compound; space group; theory; remark; net magnetic moment [μB per formula unit]
CrLi2F4; Immm, No. 71; r2SCAN+U; -; 0.00
MnFeB; Cmcm; r2SCAN meta-GGA; -; 0.00
L10 PdMn; P4/mmm, No. 123; AM05; not the ground state; 4.40
WInO3; Pm-3m, No. 221; r2SCAN meta-GGA; -; 0.00
Al4Ga6Au2Pt3; I4/mmm, No. 139; r2SCAN meta-GGA; -; 0.00
half-Heusler CoTiSb; -; DFT (PBE); -; 0.00
SmTlS2; R-3m, No. 166; r2SCAN meta-GGA; 4f moments left out; 0.00
RuFeBr6; Cm, No. 8; r2SCAN+U+rVV10; -; 0.00
VTaSe5; P2/m, No. 10; HSEsol; another spin order may be lower; 0.70
Mn7FeC2; P4/mmm, No. 123; r2SCAN meta-GGA; another spin order may be lower; 19.77
AgCuZnSnSe4; I-4; r2SCAN meta-GGA; -; 0.00
Ru3Ba4O10; Cmce, No. 64; PBE0; in its own antiferromagnetic order; 0.00
WRuO5; P4/nmm, No. 129; DFT-LDA; -; 0.00
Ta4Mo3Fe; Pmmm; r2SCAN meta-GGA; -; 0.00
LiRbTeO3; P63, No. 173; DFT (PBE); -; 0.00
Fe4TbSi2; Pnnm, No. 58; r2SCAN meta-GGA; 4f moments left out; 9.19
BiFeO3; P4mm; rev-vdW-DF2; -; 0.00
HgBa; Pm-3m, No. 221; r2SCAN+rVV10; -; 0.00
GaCs2H4I; P4/nbm, No. 125; r2SCAN meta-GGA; -; 0.00
FeYF6; C2/m, No. 12; r2SCAN+U+rVV10; -; 0.00
B19 TiAu; Pmma; r2SCAN meta-GGA; -; 0.00
Co2Cu4Ba4O4Se3S; Amm2, No. 38; r2SCAN meta-GGA; "doubtful: the cells may be in different spin or electronic states, so their differences needn't come from the stated change; another spin order may be lower"; 5.64
Ni3PtCo2; R-3m, No. 166; HSE06 hybrid DFT; doubtful: the cells may be in different spin or electronic states, so their differences needn't come from the stated change; 7.06
Lu2Co2Al; Immm; r2SCAN meta-GGA; -; 0.00